* 1T-hafnium(IV) selenide: vdW-DF-cx cell volume V 73.08 Å³, number of formula units Z 1
* orthorhombic Ti2BiSb3 in Fmm2: DFT-PBEsol cell volume V (24 atoms) 518.1 Å³, volume per atom 21.59 Å³
* monoclinic KMoO(P2O7) in P2_1/c: r2SCAN+U cell volume V (48 atoms) 691.2 Å³, volume per atom 14.40 Å³
* orthorhombic NbRh2Au in Pmmn: DFT-r2SCAN cell volume V (8 atoms) 122.9 Å³
* tetragonal Sc2HfCu in P4/mmm: PET-OMAD-S (machine-learned potential) cell volume V (Z = 1) 77.41 Å³
* KAg3ZrSe4 in P-43m: DFT-PBEsol cell volume V 260.9 Å³, number of formula units Z 1
* GaAl2As3 in C222: PET-OMAD-S (machine-learned potential) cell volume V 548.7 Å³, number of formula units Z 4
* rhombohedral PtNi2In4 in R-3m: DFT-PBEsol cell volume V (hexagonal axes) 397.1 Å³, number of formula units Z 3
* orthorhombic ordered Hf0.5Zr0.5As2 in Pmn2_1: revPBE cell volume V 238.4 Å³, number of atoms in the cell 12
* rhombohedral V3Ru4Zn in R-3m: N12 cell volume V (hexagonal axes, Z = 3) 315.5 Å³, volume per atom 13.15 Å³
* hexagonal LaIBr in P6_3mc: PBE+D3(BJ) cell volume V (Z = 2) 215.4 Å³
* orthorhombic LiBaErS3 in Cmcm: DFT-r2SCAN cell volume V (24 atoms) 559.0 Å³, volume per atom 23.29 Å³